Computed values

EuScIr4 (F-43m) / r²SCAN / volume of the unit cell 420.0 Å³ / number of atoms in the cell 24